GaCrS3 [C2/c] was studied in DFT (r2SCAN), where its constant-volume heat capacity at 50 K equals 20.5 J/(mol K), its constant-volume heat capacity at 100 K equals 55.5 J/(mol K), its constant-volume heat capacity at 200 K equals 95.5 J/(mol K), its constant-volume heat capacity at 298 K equals 109.5 J/(mol K), its constant-volume heat capacity at 600 K equals 120.5 J/(mol K) and its constant-volume heat capacity at 1000 K equals 123.0 J/(mol K).
Within r2SCAN+rVV10, ordered WTe1.5Se0.5 [Pm, monoclinic] is found to have a constant-volume heat capacity at 50 K of 24.9 J/(mol K), a constant-volume heat capacity at 100 K of 51.6 J/(mol K), a constant-volume heat capacity at 200 K of 67.5 J/(mol K), a constant-volume heat capacity at 298 K of 71.4 J/(mol K), a constant-volume heat capacity at 600 K of 73.8 J/(mol K) and a constant-volume heat capacity at 1000 K of 74.4 J/(mol K).
Within r2SCAN+rVV10, SnGeOF2 [C2/m, monoclinic] is found to have a constant-volume heat capacity at 50 K of 33.0 J/(mol K), a constant-volume heat capacity at 100 K of 64.5 J/(mol K), a constant-volume heat capacity at 200 K of 96.0 J/(mol K), a constant-volume heat capacity at 298 K of 109.0 J/(mol K), a constant-volume heat capacity at 600 K of 120.0 J/(mol K) and a constant-volume heat capacity at 1000 K of 123.0 J/(mol K).
Cu2ZnSnSe3S [Cm, monoclinic] was studied in DFT (r2SCAN), where its constant-volume heat capacity at 50 K equals 69.6 J/(mol K), its constant-volume heat capacity at 100 K equals 132.8 J/(mol K), its constant-volume heat capacity at 200 K equals 176.8 J/(mol K), its constant-volume heat capacity at 298 K equals 188.8 J/(mol K), its constant-volume heat capacity at 600 K equals 196.8 J/(mol K) and its constant-volume heat capacity at 1000 K equals 198.4 J/(mol K).
BiMgO3 [R3, rhombohedral] was studied in DFT (r2SCAN), where its constant-volume heat capacity at 50 K equals 16.0 J/(mol K), its constant-volume heat capacity at 100 K equals 42.0 J/(mol K), its constant-volume heat capacity at 200 K equals 82.0 J/(mol K), its constant-volume heat capacity at 298 K equals 100.5 J/(mol K), its constant-volume heat capacity at 600 K equals 117.5 J/(mol K) and its constant-volume heat capacity at 1000 K equals 122.0 J/(mol K).
V2MoF8 [C2/m, monoclinic] was studied in r2SCAN+U, where its constant-volume heat capacity at 50 K equals 36 J/(mol K), its constant-volume heat capacity at 100 K equals 104 J/(mol K), its constant-volume heat capacity at 200 K equals 192 J/(mol K), its constant-volume heat capacity at 298 K equals 230 J/(mol K), its constant-volume heat capacity at 600 K equals 262 J/(mol K) and its constant-volume heat capacity at 1000 K equals 270 J/(mol K).
Mo2Se3S [P3m1] was studied in r2SCAN+rVV10, where its constant-volume heat capacity at 50 K equals 24.6 J/(mol K), its constant-volume heat capacity at 100 K equals 70.8 J/(mol K), its constant-volume heat capacity at 200 K equals 118.8 J/(mol K), its constant-volume heat capacity at 298 K equals 133.8 J/(mol K), its constant-volume heat capacity at 600 K equals 145.8 J/(mol K) and its constant-volume heat capacity at 1000 K equals 148.2 J/(mol K).
C8H8Br2CoN4 [I4122, tetragonal] was studied in r2SCAN+rVV10, where its constant-volume heat capacity at 50 K equals 67 J/(mol K), its constant-volume heat capacity at 100 K equals 126 J/(mol K), its constant-volume heat capacity at 200 K equals 189 J/(mol K), its constant-volume heat capacity at 298 K equals 242 J/(mol K), its constant-volume heat capacity at 600 K equals 375 J/(mol K) and its constant-volume heat capacity at 1000 K equals 460 J/(mol K).
Within DFT (r2SCAN), LaIr2B2 [Fddd, orthorhombic] is found to have a constant-volume heat capacity at 50 K of 31.0 J/(mol K), a constant-volume heat capacity at 100 K of 60.5 J/(mol K), a constant-volume heat capacity at 200 K of 88.5 J/(mol K), a constant-volume heat capacity at 298 K of 103.0 J/(mol K), a constant-volume heat capacity at 600 K of 118.0 J/(mol K) and a constant-volume heat capacity at 1000 K of 122.0 J/(mol K).
Ga2TeSe4 [I4/m, tetragonal] was studied in r2SCAN+rVV10, where its constant-volume heat capacity at 50 K equals 65.1 J/(mol K), its constant-volume heat capacity at 100 K equals 120.4 J/(mol K), its constant-volume heat capacity at 200 K equals 156.8 J/(mol K), its constant-volume heat capacity at 298 K equals 165.9 J/(mol K), its constant-volume heat capacity at 600 K equals 172.2 J/(mol K) and its constant-volume heat capacity at 1000 K equals 173.6 J/(mol K).
Within r2SCAN+rVV10, GaS [C2/m] is found to have a constant-volume heat capacity at 50 K of 11.0 J/(mol K), a constant-volume heat capacity at 100 K of 24.6 J/(mol K), a constant-volume heat capacity at 200 K of 39.8 J/(mol K), a constant-volume heat capacity at 298 K of 44.8 J/(mol K), a constant-volume heat capacity at 600 K of 48.6 J/(mol K) and a constant-volume heat capacity at 1000 K of 49.4 J/(mol K). As measured, GaS (P63/mmc) has a heat capacity of 46 J/(mol K) (298.15 K).
K2BiInI6 [R3, rhombohedral] was studied in r2SCAN+rVV10, where its constant-volume heat capacity at 50 K equals 181 J/(mol K), its constant-volume heat capacity at 100 K equals 228 J/(mol K), its constant-volume heat capacity at 200 K equals 244 J/(mol K), its constant-volume heat capacity at 298 K equals 247 J/(mol K), its constant-volume heat capacity at 600 K equals 249 J/(mol K) and its constant-volume heat capacity at 1000 K equals 249 J/(mol K).
CdPt3O6 [Cmmm, orthorhombic] was studied in DFT (r2SCAN), where its constant-volume heat capacity at 50 K equals 31 J/(mol K), its constant-volume heat capacity at 100 K equals 75 J/(mol K), its constant-volume heat capacity at 200 K equals 141 J/(mol K), its constant-volume heat capacity at 298 K equals 183 J/(mol K), its constant-volume heat capacity at 600 K equals 229 J/(mol K) and its constant-volume heat capacity at 1000 K equals 241 J/(mol K).
BaHgO2 [R-3m] was studied in DFT (r2SCAN), where its constant-volume heat capacity at 50 K equals 36.4 J/(mol K), its constant-volume heat capacity at 100 K equals 58.4 J/(mol K), its constant-volume heat capacity at 200 K equals 78.4 J/(mol K), its constant-volume heat capacity at 298 K equals 87.2 J/(mol K), its constant-volume heat capacity at 600 K equals 96.0 J/(mol K) and its constant-volume heat capacity at 1000 K equals 98.4 J/(mol K).
HgZnSe2 [Pmn21] was studied in r2SCAN+rVV10, where its constant-volume heat capacity at 50 K equals 43.2 J/(mol K), its constant-volume heat capacity at 100 K equals 73.6 J/(mol K), its constant-volume heat capacity at 200 K equals 91.6 J/(mol K), its constant-volume heat capacity at 298 K equals 96.0 J/(mol K), its constant-volume heat capacity at 600 K equals 98.8 J/(mol K) and its constant-volume heat capacity at 1000 K equals 99.6 J/(mol K).
Within DFT (r2SCAN), anti-bixbyite magnesium arsenide (Mg3As2) is found to have a constant-volume heat capacity at 50 K of 27.0 J/(mol K), a constant-volume heat capacity at 100 K of 68.0 J/(mol K), a constant-volume heat capacity at 200 K of 104.0 J/(mol K), a constant-volume heat capacity at 298 K of 114.5 J/(mol K), a constant-volume heat capacity at 600 K of 122.0 J/(mol K) and a constant-volume heat capacity at 1000 K of 124.0 J/(mol K).
CdGeAsP [Cc, monoclinic] was studied in DFT (r2SCAN), where its constant-volume heat capacity at 50 K equals 30.4 J/(mol K), its constant-volume heat capacity at 100 K equals 57.6 J/(mol K), its constant-volume heat capacity at 200 K equals 83.2 J/(mol K), its constant-volume heat capacity at 298 K equals 91.6 J/(mol K), its constant-volume heat capacity at 600 K equals 97.6 J/(mol K) and its constant-volume heat capacity at 1000 K equals 98.8 J/(mol K).
Within r2SCAN+rVV10, ordered MoTe1.5Se0.5 [P-6m2, hexagonal] is found to have a constant-volume heat capacity at 50 K of 21.3 J/(mol K), a constant-volume heat capacity at 100 K of 46.8 J/(mol K), a constant-volume heat capacity at 200 K of 65.4 J/(mol K), a constant-volume heat capacity at 298 K of 70.2 J/(mol K), a constant-volume heat capacity at 600 K of 73.5 J/(mol K) and a constant-volume heat capacity at 1000 K of 74.4 J/(mol K).
Within r2SCAN+U, NiFe2(PO4)2 [P21/c, monoclinic] is found to have a constant-volume heat capacity at 50 K of 26 J/(mol K), a constant-volume heat capacity at 100 K of 87 J/(mol K), a constant-volume heat capacity at 200 K of 172 J/(mol K), a constant-volume heat capacity at 298 K of 220 J/(mol K), a constant-volume heat capacity at 600 K of 285 J/(mol K) and a constant-volume heat capacity at 1000 K of 308 J/(mol K).
zinc silicon arsenide (ZnSiAs2) [R3m, rhombohedral] was studied in DFT (r2SCAN), where its constant-volume heat capacity at 50 K equals 26.0 J/(mol K), its constant-volume heat capacity at 100 K equals 54.4 J/(mol K), its constant-volume heat capacity at 200 K equals 81.6 J/(mol K), its constant-volume heat capacity at 298 K equals 90.4 J/(mol K), its constant-volume heat capacity at 600 K equals 97.2 J/(mol K) and its constant-volume heat capacity at 1000 K equals 98.8 J/(mol K).
Within DFT (r2SCAN), MgCu4Sn [F-43m, cubic] is found to have a constant-volume heat capacity at 50 K of 47.4 J/(mol K), a constant-volume heat capacity at 100 K of 99.0 J/(mol K), a constant-volume heat capacity at 200 K of 133.2 J/(mol K), a constant-volume heat capacity at 298 K of 141.6 J/(mol K), a constant-volume heat capacity at 600 K of 147.6 J/(mol K) and a constant-volume heat capacity at 1000 K of 148.8 J/(mol K).
PdCrO2 [R-3m] was studied in r2SCAN+U, where its constant-volume heat capacity at 50 K equals 10.8 J/(mol K), its constant-volume heat capacity at 100 K equals 28.4 J/(mol K), its constant-volume heat capacity at 200 K equals 56.0 J/(mol K), its constant-volume heat capacity at 298 K equals 73.2 J/(mol K), its constant-volume heat capacity at 600 K equals 91.6 J/(mol K) and its constant-volume heat capacity at 1000 K equals 96.8 J/(mol K).
Mg2Al2S5 [P-3m1] was studied in r2SCAN+rVV10, where its constant-volume heat capacity at 50 K equals 29.7 J/(mol K), its constant-volume heat capacity at 100 K equals 90.9 J/(mol K), its constant-volume heat capacity at 200 K equals 164.7 J/(mol K), its constant-volume heat capacity at 298 K equals 192.6 J/(mol K), its constant-volume heat capacity at 600 K equals 216.0 J/(mol K) and its constant-volume heat capacity at 1000 K equals 221.4 J/(mol K).
Within r2SCAN+U, SrZnCoF6 [P-31c, trigonal] is found to have a constant-volume heat capacity at 50 K of 44.1 J/(mol K), a constant-volume heat capacity at 100 K of 103.5 J/(mol K), a constant-volume heat capacity at 200 K of 171.9 J/(mol K), a constant-volume heat capacity at 298 K of 197.1 J/(mol K), a constant-volume heat capacity at 600 K of 216.9 J/(mol K) and a constant-volume heat capacity at 1000 K of 221.4 J/(mol K).